Calculated properties

r2SCAN+rVV10 run on 2H-LiNbSe2 finished: cell volume (8 atoms) = 143.8 Å³
PET-MAD-S 1.6 (machine-learned potential) run on LiCdF3 (Pm-3m) finished: cell volume (5 atoms) = 81.56 Å³
PBEsol run on Ir3Sn4 (P-1) finished: cell volume = 138.8 Å³, number of formula units Z = 1
r²SCAN run on Ba2HfO4 (No. 139) finished: cell volume (Z = 2) = 234.1 Å³
vdW-DF2 run on MgY2HfO6 (R3) finished: cell volume (hexagonal axes, Z = 3) = 404.8 Å³, volume per atom = 13.49 Å³
EAM (force field) run on Pt7Au (No. 225) finished: cell volume = 489.1 Å³, number of atoms in the cell = 32, volume per atom = 15.29 Å³
SCAN run on Ti4MoCN4 (No. 160) finished: cell volume (hexagonal axes) = 291.2 Å³, number of formula units Z = 3
rev-vdW-DF2 run on BaMg3O4 (No. 65) finished: cell volume (Z = 2) = 199.2 Å³
rev-vdW-DF2 run on La2AlSi (No. 26) finished: cell volume (Z = 2) = 215.4 Å³
PW91 run on CdZn3SeTe3 (No. 123) finished: cell volume = 195.5 Å³, number of formula units Z = 1
HSE06 run on ordered CdSe0.6Te0.4 (No. 44) finished: cell volume = 628.0 Å³, number of atoms in the cell = 20
PBE run on GaAlO3 (No. 148) finished: cell volume (hexagonal axes, Z = 6) = 281.9 Å³
r2SCAN+rVV10 run on Mg2PtAl (No. 194) finished: cell volume = 140.6 Å³, number of formula units Z = 2
r2SCAN+U run on MnFeVF6 (C2) finished: cell volume = 221.9 Å³, number of atoms in the cell = 18, volume per atom = 12.33 Å³
r²SCAN run on Zr6NbN8 (No. 225) finished: cell volume = 747.6 Å³, number of atoms in the cell = 60
r2SCANh run on Li5InAs2Te (No. 119) finished: cell volume = 369.5 Å³, number of formula units Z = 2
LDA run on ordered In0.25Al0.5Ga0.25As0.25Sb0.75 (No. 6) finished: cell volume (8 atoms) = 223.3 Å³
PBEsol run on SrInP (No. 129) finished: cell volume (6 atoms) = 167.1 Å³
PET-OMat-S (machine-learned potential) run on AgCuAl2 (No. 187) finished: cell volume (Z = 1) = 60.86 Å³
optB88-vdW run on CuAlS2 (No. 160) finished: cell volume (hexagonal axes, Z = 3) = 227.3 Å³
r2SCAN+D3(BJ) run on Rb2CdF2I2 (No. 139) finished: cell volume (Z = 2) = 390.6 Å³, volume per atom = 27.90 Å³
r2SCAN+U run on Mg4VO5 (R-3m) finished: cell volume (hexagonal axes) = 283.2 Å³, number of atoms in the cell = 30
PBEsol run on LaCo2As2 (No. 139) finished: cell volume (10 atoms) = 165.9 Å³
r2SCAN+rVV10 run on 1T-NbSe2 (P-3m1) finished: cell volume (Z = 1) = 66.09 Å³
PET-OMat-S (machine-learned potential) run on Ni2AuIn2 (No. 156) finished: cell volume = 87.14 Å³, number of atoms in the cell = 5, volume per atom = 17.43 Å³
PBEsol run on Fe2Pd3Ni (No. 12) finished: cell volume (Z = 2) = 156.5 Å³, volume per atom = 13.04 Å³
MACE-MPA-0 (machine-learned potential) run on AlGeSb (P-3m1) finished: cell volume (6 atoms) = 169.7 Å³
r²SCAN run on Na4Zn3Se5 (No. 62) finished: cell volume = 1083 Å³, number of atoms in the cell = 48
PBEsol run on ordered Ba0.75Sr0.25SnO3 (No. 25) finished: cell volume = 279.2 Å³, number of atoms in the cell = 20
r²SCAN run on Ni2PdPt2 (No. 12) finished: cell volume = 135.8 Å³, number of formula units Z = 2, volume per atom = 13.58 Å³
r²SCAN run on Ni24Pt7AuGe30SiB (No. 1) finished: cell volume (Z = 1) = 896.0 Å³, volume per atom = 14.00 Å³
PBE run on PbAlB2O5F (No. 31) finished: cell volume (Z = 2) = 246.2 Å³